Computed values

crystal; space group; case; method; remark; result
orthorhombic Ca3In2As4; Pnnm; holes in the valence band; r2SCAN + spin-orbit coupling; The undoped crystal's own electrons and holes change the coefficient by 10 μV/K or more up to 10¹⁸ per cm³ at 900 K, and the second set's often at heavier doping and lower temperature too. Those values hang on the gap, and on giving electrons and holes the same relaxation time. r2SCAN usually makes a gap too narrow. HSE06 gives these bands a gap of 0.82 eV; "Seebeck coefficient at 900 K (doping 1e+18 per cm³) 287 μV/K; Seebeck coefficient at 900 K (doping 1e+19 per cm³) 345 μV/K; Seebeck coefficient at 900 K (doping 1e+20 per cm³) 182 μV/K; Seebeck coefficient at 900 K (doping 1e+21 per cm³) 86 μV/K"
Zr5Ga3; P63/mcm; -; DFT (r2SCAN); -; "log moment slope with log volume 2.18; hydrostatic bulk modulus 112 GPa"
tetragonal Sr2Pt4AuSn3; P-4m2; -; DFT (r2SCAN); -; "field gradient Vzz (Sr) 1.31 ×10²¹ V/m²; field gradient's asymmetry (Sr) 0.24; quadrupole coupling size (Sr) 9.66 MHz; highest NQR line (Sr) 1.60 MHz"
tetragonal SiS2; I-42d; +0.8% biaxial strain in the (001) plane; PBE0-1/3; -; "calculated smallest direct gap 5.710 eV; energy relative to the unstrained cell 0.143 meV/atom; mean in-plane stress, positive in tension 0.230 GPa"
Cd3STe2; Imm2; -; LAK; -; volume 33.6 Å³ per atom
tetragonal V5Mo2; I4/mmm; -; DFT (r2SCAN); -; lowest optical phonon at the zone centre (negative if imaginary) 22.41 cm⁻¹
monoclinic C12H14O2S; P21; -; r2SCAN+rVV10; -; "nearest neighbours (C–H) 1.08 Å; nearest neighbours (C–O) 1.22 Å; nearest neighbours (C–C) 1.38 Å; nearest neighbours (O–S) 1.50 Å"
LuOF; R-3m; -; DFT-PBEsol; -; calculated smallest direct gap 5.064 eV
triclinic Ba3OsO6; P-1; -; DFT (r2SCAN); -; resistivity times mean free path along worst axis 291 ×10⁻¹⁶ Ω m²
monoclinic Zr5Ti2In5; C2/m; -; DFT (r2SCAN); -; "field gradient Vzz (Ti) 1.16 ×10²¹ V/m²; field gradient's asymmetry (Ti) 0.42; quadrupole coupling size (Ti) 6.95 MHz; highest NQR line (Ti) 1.46 MHz"
monazite-type strontium selenate; -; sodium incorporated on the strontium sublattice (NaSr); hybrid DFT (HSE06); -; "transition level above valence band (+1/-1) 1.06 eV; transition level below conduction band (+1/-1) 4.91 eV"
tetragonal MnFe2Pt9; P4/mmm; -; DFT (r2SCAN); -; bulk modulus 241 GPa
inverse spinel magnesium orthostannate; Imma; oxygen vacancy (VO), lattice site 8h, frac. coords 0 0.02 0.24, in the growth limit where the defect forms most readily; r2SCAN with HSE06 band edges; further charges may be stable; "formation energy with Fermi level at valence band top (charge +2) -3.01 eV; formation energy with Fermi level at valence band top (charge +1) -0.56 eV; formation energy with Fermi level at valence band top (charge 0) 2.26 eV"
Mo2Ga2C; P63/mmc; -; DFT (r2SCAN); -; highest phonon energy 81 meV
monoclinic CsAgTe2; C2/m; -; r2SCAN+rVV10; -; "energy above hull 20 meV/atom; cohesive energy 2.85 eV/atom; density 5.65 g/cm³; formation energy with spin-orbit coupling -0.607 eV/atom"
monoclinic AlSbSe4; C2/m; -; r2SCAN+rVV10; -; "quadrupole coupling size (Sb) 70.8 MHz; highest NQR line (Sb) 21.0 MHz"